First-principles data

TaNbV2O6 in R3
functional: r2SCAN+U and HSE06
remark: signs depend on the cell's orientation
piezoelectric strain coefficient (d11): 1.2 pC/N
piezoelectric strain coefficient (d14): 2.6 pC/N
piezoelectric strain coefficient (d15): 5.5 pC/N
piezoelectric strain coefficient (d22): 0.0 pC/N
piezoelectric strain coefficient (d31): 0.5 pC/N
piezoelectric strain coefficient (d33): 0.3 pC/N

Cu3NbTe2Se2 in Cmm2
functional: r2SCAN+rVV10 and r2SCAN
remark: signs depend on the cell's orientation
piezoelectric strain coefficient (d15): 4.8 pC/N
piezoelectric strain coefficient (d24): -5.7 pC/N
piezoelectric strain coefficient (d31): 0.8 pC/N
piezoelectric strain coefficient (d32): -2.9 pC/N
piezoelectric strain coefficient (d33): 0.2 pC/N